With DFT (r2SCAN), we obtain for BaSe3 (barium triselenide) in P-421m, No. 113 a total spin moment of 0.00 μB per formula unit.
With DFT (r2SCAN), we obtain for Mg2Si5O12 in I222, No. 23 a total spin moment of 0.00 μB per formula unit.
With r2SCAN+rVV10, we obtain for ZrNiPb in F-43m a total spin moment of 0.00 μB per formula unit.
Calculations on Sc2AgSn in Fm-3m with DFT (r2SCAN) yield a total spin moment of 1.13 μB per formula unit.
With DFT (r2SCAN), we obtain for Eu2H2S in P-3m1 a total spin moment of 14.0 μB per formula unit.
Calculations on BaTi5O11 (barium pentatitanate) in P21/c, No. 14 with r2SCANh yield a total spin moment of 0.00 μB per formula unit.
With hybrid DFT (HSE06), we obtain for AgAsO2 in Pbca, No. 61 a total spin moment of 0.00 μB per formula unit.
Calculations on V2MoB6 in P6/mmm, No. 191 with DFT (r2SCAN) yield a total spin moment of 0.00 μB per formula unit.
With r2SCAN+rVV10, we obtain for Y2InSn3 in Cmmm, No. 65 a total spin moment of 0.00 μB per formula unit.
With DFT (PBE), we obtain for GaPO4 (gallium orthophosphate) in Imma, No. 74 a total spin moment of 0.00 μB per formula unit.
Calculations on Ce6AmO12 in R-3, No. 148 with r2SCAN+U yield a total spin moment of 9.00 μB per formula unit.
Calculations on RuI3 (ruthenium triiodide) in P-31m, No. 162 with DFT (r2SCAN) (remark: another spin order may be lower) yield a total spin moment of 0.99 μB per formula unit.
With DFT (r2SCAN), we obtain for Cr2GaC in C2/m (remark: another spin order may be lower) a total spin moment of 4.20 μB per formula unit.
With r2SCAN+U, we obtain for LiAuCr2O4 in P-3m1, No. 164 a total spin moment of 0.00 μB per formula unit.
Calculations on LiRhAl2 in Fm-3m with DFT (r2SCAN) yield a total spin moment of 0.00 μB per formula unit.
Calculations on NiAs-type manganese(II) telluride with SCAN yield a total spin moment of 0.00 μB per formula unit.
Calculations on Co2GeSi in P21/m, No. 11 with DFT (r2SCAN) (remark: another spin order may be lower) yield a total spin moment of 0.99 μB per formula unit.
Calculations on Co2AgAl in P3m1, No. 156 with DFT (r2SCAN) (remark: another spin order may be lower) yield a total spin moment of 3.64 μB per formula unit.
With r2SCAN+rVV10, we obtain for Ca3EuSe2S2 in I4/mmm, No. 139 (remark: the magnetic order is undecided) a total spin moment of 7.00 μB per formula unit.
With DFT (PBEsol), we obtain for Hf4InGaC2 in P-6m2, No. 187 a total spin moment of 0.00 μB per formula unit.
Calculations on MgCdZn2S4 in I-42m, No. 121 with DFT (r2SCAN) yield a total spin moment of 0.00 μB per formula unit.
With BLYP, we obtain for HfZrMo2O8 in Pmmm, No. 47 (remark: another spin order may be lower) a total spin moment of 4.00 μB per formula unit.
With DFT (r2SCAN), we obtain for MgMoO3 in P-1 a total spin moment of 0.00 μB per formula unit.
Calculations on Sc3Zr2Sb3 in P63/mcm, No. 193 with r2SCAN+rVV10 yield a total spin moment of 0.00 μB per formula unit.
With DFT (r2SCAN), we obtain for Pr2Ti3O8Cl2 in Pbcn, No. 60 (remark: 4f moments left out) a total spin moment of 0.00 μB per formula unit.
With r2SCAN+U, we obtain for LaCrSbO6 in Cc a total spin moment of 0.00 μB per formula unit.
With r2SCAN+U, we obtain for Sm2NiTiO6 in P21/c, No. 14 (remark: 4f moments left out) a total spin moment of 0.00 μB per formula unit.
Calculations on Fe3Pt4Ni5 in Pmmm, No. 47 with DFT (LDA) (remark: another spin order may be lower) yield a total spin moment of 13.46 μB per formula unit.
Calculations on Ti3NbCo4 in R-3m with BEEF-vdW (remark: another spin order may be lower) yield a total spin moment of 1.20 μB per formula unit.
With DFT (r2SCAN), we obtain for spinel Y2ZnS4 a total spin moment of 0.00 μB per formula unit.
With hybrid DFT (HSE06), we obtain for CsTaSe3 in P63/mmc a total spin moment of 0.00 μB per formula unit.
With DFT (r2SCAN), we obtain for Nd2TiVO6 in P4/mnc, No. 128 (remark: 4f moments left out) a total spin moment of 0.00 μB per formula unit.